DFT results

HfCd2In (P4/mmm)
functional: DFT-r2SCAN
unscreened Drude plasma energy: 4.75 eV
minimum unscreened plasma energy over polarizations: 4.40 eV
energy of the lowest plasmon mode: 12.07 eV
opaque-surface solar absorptance α_sol: 45 %
luminous transmittance of a 10 nm thick film: 18 %
hyperbolic bandwidth: 0.00 eV

TiCuAuZn (F-43m, no. 216)
functional: DFT-r2SCAN
avg. Bader charge (Ti): 1.48 e
avg. Bader charge (Cu): -0.36 e
avg. Bader charge (Au): -1.36 e
avg. Bader charge (Zn): 0.24 e

Rb4SnP2 (R-3m, no. 166)
functional: DFT-HSE06
lowest zone-center optical phonon frequency (negative if imaginary): -237.3 cm^-1

CsHgPuS3 (Cmcm, no. 63)
functional: r²SCAN+rVV10 shifted to the HSE06 gap
calculated optical absorption onset relative to Eg: 0.16 eV
photon energy hν at the 10 per micron onset of direct absorption: 2.60 eV
absorption coefficient at 589 nm from direct transitions: 0.36 per μm
ideal solar conversion efficiency of a 0.5 micron thick PV cell without phonon-assisted absorption: 17.3 %

BaTe3 (barium tritelluride) (P-421m, no. 113), (110) face, terminated by half a layer of Ba over Te
functional: r²SCAN+rVV10
outward displacement of the outermost Ba atoms relative to the slab centre: -0.60 angstrom

Ba2SrS3 (Immm), holes
functional: r²SCAN + SOC
thermoelectric power (TEP) at 300 K with doping of 1e+18 per cubic centimetre: 590 μV K⁻¹
thermoelectric power (TEP) at 300 K with doping of 1e+19 per cubic centimetre: 394 μV K⁻¹
thermoelectric power (TEP) at 300 K with doping of 1e+20 per cubic centimetre: 218 μV K⁻¹
thermoelectric power (TEP) at 300 K with doping of 1e+21 per cubic centimetre: 114 μV K⁻¹

2D heterostructure HfSe2/MoSeTe
functional: r²SCAN+rVV10
remark: unreliable, as it has next to no gap
interlayer adhesion energy: 15.7 meV/Å^2
interlayer spacing: 3.68 angstrom
interface dipole barrier: 0.134 eV

2D heterostructure GeSe/InSe
functional: r²SCAN+rVV10 with HSE06 band edges
conduction band step from InSe to GeSe: 0.881 eV